Computed values

| formula | method | remark | specific electrical resistance at 300 K (Kubo-Greenwood) [micro-ohm cm] |
|---|---|---|---|
| melt-quenched amorphous copper-palladium-zirconium-boron (59 at.% Cu, 13 at.% Pd, 7 at.% Zr and 21 at.% B) | r2SCAN | a learned potential made the glass | 151 |